Simulation summary

Within r2SCAN+rVV10, Pb₂PdBr₆ (P2₁/c) is found to have a V/N of 30 Å3/atom.
Within rev-vdW-DF2, Ca₂HgBr₆ (R3̄) is found to have a V/N of 31 Å3/atom.
Within a learned potential, Reuss's bound at 300 K, on a structure that the potential relaxed and DFT didn't, La₄Te₃ (I4̄3d) is found to have a Reuss-averaged bulk modulus B_R at room temperature (ML potential) of 65.9 GPa.
NaNb2O4Br3 (Cmm2) was studied in r2SCAN, at 0 K, by one route, where its spontaneous polarization equals 28.4 μC cm⁻².